DFT results

Calculations on MgZn7O8 (space group Cm) with r2SCAN meta-GGA yield a Frohlich mass (hole) of 1.7 mₑ and an electron effective mass in the Fröhlich model of 0.23 mₑ.